Computed values

Calculations on monoclinic Rb3La2PuSe6 [C2/m, #12] with r²SCAN+rVV10 yield an average QTAIM charge of Rb of 0.79 e, an average QTAIM charge of La of 1.86 e, an average QTAIM charge of Pu of 1.76 e and an average QTAIM charge of Se of -1.31 e.
Calculations on cubic Cs2B6H6 [Fm-3m, #225] with r2SCAN yield an average QTAIM charge of Cs of 0.86 e, an average QTAIM charge of B of 0.40 e and an average QTAIM charge of H of -0.69 e.
With r2SCAN, we obtain for orthorhombic Fe3Co2Ir [Cmmm, #65] an average QTAIM charge of Fe of 0.46 e, an average QTAIM charge of Co of -0.15 e and an average QTAIM charge of Ir of -1.09 e.
With r²SCAN+U, we obtain for La2FeGaO6 [P21/c] an average QTAIM charge of La of 2.16 e, an average QTAIM charge of Fe of 1.91 e, an average QTAIM charge of Ga of 1.99 e and an average QTAIM charge of O of -1.37 e.
With r2SCAN, we obtain for orthorhombic LaCuAsP [Imm2, #44] an average QTAIM charge of La of 1.63 e, an average QTAIM charge of Cu of 0.03 e, an average QTAIM charge of As of -0.76 e and an average QTAIM charge of P of -0.90 e.
Calculations on tetragonal CrVAsO6 [P42nm, #102] with r²SCAN+U yield an average QTAIM charge of Cr of 1.94 e, an average QTAIM charge of V of 2.25 e, an average QTAIM charge of As of 2.90 e and an average QTAIM charge of O of -1.18 e.
Calculations on orthorhombic Na3Fe2Se4 [Pnma, #62] with r2SCAN yield an average QTAIM charge of Na of 0.86 e, an average QTAIM charge of Fe of 0.95 e and an average QTAIM charge of Se of -1.12 e.
Calculations on cubic NbFe2Ru [F-43m, #216] with r2SCAN yield an average QTAIM charge of Nb of 1.11 e, an average QTAIM charge of Fe of -0.02 e and an average QTAIM charge of Ru of -1.08 e.
Calculations on tetragonal Ca5Pt4Au [P4/mmm, #123] with r2SCAN yield an average QTAIM charge of Ca of 1.37 e, an average QTAIM charge of Pt of -1.43 e and an average QTAIM charge of Au of -1.15 e.
With r2SCAN, we obtain for rhombohedral Sc2Ni6B [R-3m, #166] an average QTAIM charge of Sc of 1.58 e, an average QTAIM charge of Ni of -0.46 e and an average QTAIM charge of B of -0.37 e.
Calculations on hexagonal Ti2V3Ru [P63/mmc, #194] with r2SCAN yield an average QTAIM charge of Ti of 1.21 e, an average QTAIM charge of V of -0.06 e and an average QTAIM charge of Ru of -2.24 e.
With r²SCAN+rVV10, we obtain for triclinic C14H13AuCl2N4O2 [P-1, #2] an average QTAIM charge of Au of 0.94 e, an average QTAIM charge of C of 0.42 e, an average QTAIM charge of O of -1.23 e, an average QTAIM charge of N of -1.26 e, an average QTAIM charge of H of 0.12 e and an average QTAIM charge of Cl of -0.45 e.
With r²SCAN+U, we obtain for orthorhombic Ra2LaCu2CoO7 [Pmmm, #47] an average QTAIM charge of Ra of 1.60 e, an average QTAIM charge of La of 2.12 e, an average QTAIM charge of Cu of 1.09 e, an average QTAIM charge of Co of 1.32 e and an average QTAIM charge of O of -1.26 e.
Calculations on tetragonal Y2RuPt3Si4 [P-4m2, #115] with r2SCAN yield an average QTAIM charge of Y of 1.81 e, an average QTAIM charge of Ru of -0.84 e, an average QTAIM charge of Pt of -2.11 e and an average QTAIM charge of Si of 0.89 e.
Calculations on monoclinic Na3AlO3 [P21/c, #14] with r2SCAN yield an average QTAIM charge of Na of 0.86 e, an average QTAIM charge of Al of 2.52 e and an average QTAIM charge of O of -1.70 e.
Calculations on orthorhombic V2Ni3Ga [Cmmm, #65] with r2SCAN yield an average QTAIM charge of V of 0.97 e, an average QTAIM charge of Ni of -0.66 e and an average QTAIM charge of Ga of 0.04 e.
With r2SCAN, we obtain for CuAgZn6 [P4/mmm] an average QTAIM charge of Cu of -0.20 e, an average QTAIM charge of Ag of -0.34 e and an average QTAIM charge of Zn of 0.09 e.
Calculations on rhombohedral Na2YInBr6 [R3, #146] with r²SCAN+rVV10 yield an average QTAIM charge of Na of 0.88 e, an average QTAIM charge of Y of 2.10 e, an average QTAIM charge of In of 0.76 e and an average QTAIM charge of Br of -0.77 e.
With r2SCAN, we obtain for hexagonal Zr4SnSbN2 [P-6m2, #187] an average QTAIM charge of Zr of 1.55 e, an average QTAIM charge of Sn of -1.07 e, an average QTAIM charge of Sb of -1.17 e and an average QTAIM charge of N of -1.98 e.
With r2SCAN, we obtain for monoclinic SrCa6Mg2 [C2/m, #12] an average QTAIM charge of Sr of 1.06 e and an average QTAIM charge of Mg of -2.82 e.
Calculations on monoclinic Fr2La6N2Te7 [C2/m, #12] with r²SCAN+rVV10 yield an average QTAIM charge of Fr of 0.79 e, an average QTAIM charge of La of 1.77 e, an average QTAIM charge of N of -1.68 e and an average QTAIM charge of Te of -1.27 e.
Calculations on monoclinic Cs3NaTh2Te6 [C2/m, #12] with r²SCAN+rVV10 yield an average QTAIM charge of Cs of 0.76 e, an average QTAIM charge of Na of 0.86 e, an average QTAIM charge of Th of 2.06 e and an average QTAIM charge of Te of -1.21 e.
Calculations on Heusler Pd2MnAl [Fm-3m] with r2SCAN yield an average QTAIM charge of Pd of -1.27 e, an average QTAIM charge of Mn of 0.87 e and an average QTAIM charge of Al of 1.67 e.
Calculations on CaMgPt [Pnma] with r2SCAN yield an average QTAIM charge of Ca of 1.35 e, an average QTAIM charge of Mg of 1.44 e and an average QTAIM charge of Pt of -2.79 e.
With r2SCAN, we obtain for orthorhombic CaEr2S4 [Pnma, #62] an average QTAIM charge of Ca of 1.55 e, an average QTAIM charge of Er of 1.98 e and an average QTAIM charge of S of -1.38 e.
With r2SCAN, we obtain for orthorhombic Ag2ScAsSe4 [Imma, #74] an average QTAIM charge of Ag of 0.43 e, an average QTAIM charge of Sc of 1.79 e, an average QTAIM charge of As of 0.64 e and an average QTAIM charge of Se of -0.82 e.
Calculations on tetragonal Pt7ZnSi2 [I4/mmm, #139] with r2SCAN yield an average QTAIM charge of Pt of -0.60 e, an average QTAIM charge of Zn of 0.81 e and an average QTAIM charge of Si of 1.69 e.
Calculations on ThRu2B2 [Fddd] with r2SCAN yield an average QTAIM charge of Th of 1.85 e, an average QTAIM charge of Ru of -0.53 e and an average QTAIM charge of B of -0.39 e.
Calculations on rhombohedral Rb3Bi3NpS8 [R-3m, #166] with r²SCAN+rVV10 yield an average QTAIM charge of Rb of 0.81 e, an average QTAIM charge of Bi of 1.39 e, an average QTAIM charge of Np of 2.02 e and an average QTAIM charge of S of -1.08 e.
With r²SCAN+rVV10, we obtain for monoclinic RbKAgBr3 [P21/m, #11] an average QTAIM charge of Rb of 0.85 e, an average QTAIM charge of K of 0.83 e, an average QTAIM charge of Ag of 0.42 e and an average QTAIM charge of Br of -0.70 e.
Calculations on Na3Fe3(PO4)4 [C2/c] with r²SCAN+U yield an average QTAIM charge of Na of 0.91 e, an average QTAIM charge of Fe of 2.02 e, an average QTAIM charge of P of 3.87 e and an average QTAIM charge of O of -1.52 e.
With r2SCAN, we obtain for orthorhombic Zr5In2Si2 [Cmce, #64] an average QTAIM charge of Zr of 1.19 e, an average QTAIM charge of In of -1.21 e and an average QTAIM charge of Si of -1.77 e.